Simulation summary

Formula; Space group; System; Functional; Remark; Magnetic moment [μB per atom]
potassium lanthanum vanadium sulfide (KLa₂VS₅); I4/mcm; -; DFT-PBE; -; 0.00
Tl2CdSiTe4; I-42m; -; r²SCAN+rVV10; -; 0.00
MgCuAs; F-43m; -; DFT-r2SCAN; -; 0.00
tetradymite-type Hf₂PTe₂; -; -; r²SCAN+rVV10; -; 0.00
Li16Nb2ON8; R-3; -; DFT-r2SCAN; -; 0.00
LuSCl; Pbcn; -; r²SCAN+rVV10; -; 0.00
PaOCl₃; C2/m; -; r²SCAN+rVV10; -; 0.00
TiGeSb; P4/nmm; -; r²SCAN+rVV10; -; 0.00
wurtzite MgO; P6₃mc; -; DFT-r2SCAN; -; 0.00
ordered CoI₀.₇₅Br₂.₂₅; P1; -; r²SCAN+rVV10; the magnetic order is undecided; 0.75
titanium chromium hydride (TiCrH₄); P4/mmm; -; DFT-r2SCAN; -; 0.44
CuAl2-type CrSb2; I4/mcm; (101) surface, 4.3 Å film; DFT-PBE; -; 1.26
CuCrHfSe4; Imma; -; DFT-r2SCAN; -; 0.00
aluminum nitride (AlN); P6₃/mmc; -; DFT-HSE06; -; 0.00
simple cubic Bi; -; -; DFT-r2SCAN; -; 0.00
titanium iron silicide (TiFeSi); Pnma; -; DFT-r2SCAN; -; 0.00
Mo₆AgS₈ Chevrel phase; -; -; DFT-r2SCAN; -; 0.00
ordered Mg₀.₅Zn₀.₅O; -; (112̄0)-oriented film, about 8 Å thick ({110} on the underlying cubic axes), with Cu for the outermost Zn; PBE+D3(BJ); -; 0.10
K2FeTcS4; P4222; -; r²SCAN+rVV10; the magnetic order is undecided; 0.12
Gd2SnO2Br4; Imm2; -; r²SCAN+rVV10; -; 0.00
gadolinium neptunium oxide (GdNpO₄); P4/mmm; -; DFT-r2SCAN; the magnetic order is undecided; 1.50
LiBe₂BO₃Cl₂; C2; -; r²SCAN+rVV10; -; 0.00
Lu5Ir2Si2Te4; Pm; -; DFT-r2SCAN; -; 0.00
barium titanium oxide (BaTi₂O₅); Cmmm; -; DFT-r2SCAN; -; 0.00